Computed values

AgMg$_{2}$InTe$_{4}$ (I$\bar{4}$2m, #121) by r2SCAN (remark: signs depend on the cell's orientation) -> second-harmonic coefficient (d14) 38.0 pm/V
HfOS (P2$_{1}$3, #198) by r2SCAN (remark: signs depend on the cell's orientation) -> second-harmonic coefficient (d14) 16.5 pm/V
In$_{2}$Se$_{3}$ (I4$_{1}$md, #109) by r2SCAN (remark: signs depend on the cell's orientation) -> second-harmonic coefficient (d33) 12.4 pm/V, second-harmonic coefficient (d31) -3.29 pm/V
Cu2InAlSe2S2 (P1) by r2SCAN (remark: signs depend on the cell's orientation) -> second-harmonic coefficient (d14) -6.02 pm/V, second-harmonic coefficient (d16) -5.82 pm/V, second-harmonic coefficient (d12) 5.08 pm/V, second-harmonic coefficient (d33) 3.32 pm/V
LaCoSeO$_{6}$ (P312, #149) by r2SCAN (remark: signs depend on the cell's orientation) -> second-harmonic coefficient (d22) 3.40 pm/V
Cu2Al2TeS3 (C2) by r2SCAN (remark: signs depend on the cell's orientation) -> second-harmonic coefficient (d22) -9.57 pm/V, second-harmonic coefficient (d16) -8.52 pm/V, second-harmonic coefficient (d14) -2.42 pm/V, second-harmonic coefficient (d23) 1.55 pm/V
ZnInGaSe2S2 (P1) by r2SCAN (remark: signs depend on the cell's orientation) -> second-harmonic coefficient (d14) 25.1 pm/V, second-harmonic coefficient (d31) -3.77 pm/V, second-harmonic coefficient (d32) 2.90 pm/V, second-harmonic coefficient (d23) 2.85 pm/V, second-harmonic coefficient (d16) -2.25 pm/V, second-harmonic coefficient (d11) 2.03 pm/V
BeCdGe$_{2}$As$_{4}$ (I$\bar{4}$, #82) by r2SCAN (remark: signs depend on the cell's orientation) -> second-harmonic coefficient (d14) -159 pm/V, second-harmonic coefficient (d31) -33.2 pm/V
minyulite (KAl$_{2}$(PO$_{4}$)$_{2}$F·4H$_{2}$O) by r2SCAN (remark: signs depend on the cell's orientation) -> second-harmonic coefficient (d32) 0.52 pm/V, second-harmonic coefficient (d31) 0.38 pm/V, second-harmonic coefficient (d33) -0.11 pm/V
CaBi$_{2}$PdO$_{6}$ (R3, #146) by r2SCAN (remark: signs depend on the cell's orientation) -> second-harmonic coefficient (d22) -31.2 pm/V, second-harmonic coefficient (d11) 12.2 pm/V, second-harmonic coefficient (d33) 12.2 pm/V, second-harmonic coefficient (d31) -9.07 pm/V
CaInGaF$_{6}$ (P312, #149) by r2SCAN (remark: signs depend on the cell's orientation) -> second-harmonic coefficient (d22) 0.23 pm/V
SiTe (Cmc2$_{1}$, #36) by r2SCAN (remark: signs depend on the cell's orientation) -> second-harmonic coefficient (d33) -555 pm/V, second-harmonic coefficient (d32) -93.4 pm/V, second-harmonic coefficient (d31) -50.6 pm/V
SrCaZn$_{2}$F$_{8}$ (I$\bar{4}$, #82) by r2SCAN (remark: signs depend on the cell's orientation) -> second-harmonic coefficient (d31) -0.02 pm/V, second-harmonic coefficient (d14) 0.01 pm/V
orthorhombic AgInS$_{2}$ by r2SCAN (remark: signs depend on the cell's orientation) -> second-harmonic coefficient (d33) 14.7 pm/V, second-harmonic coefficient (d32) -5.55 pm/V, second-harmonic coefficient (d31) -5.36 pm/V
Ag3CrO4F (P-43m) by r2SCAN (remark: signs depend on the cell's orientation) -> second-harmonic coefficient (d14) 13.1 pm/V
alpha-quartz BeF$_{2}$ (P3$_{1}$21, #152) by r2SCAN (remark: signs depend on the cell's orientation) -> second-harmonic coefficient (d11) 0.06 pm/V